Ti2AuAl (P4/mmm)
functional: r²SCAN
conventional cell volume (4 atoms): 65.32 Å³

ScFeCo2 (R-3m)
functional: r²SCAN
conventional cell volume (hexagonal axes, 36 atoms): 488.2 Å³
volume per atom: 13.56 Å³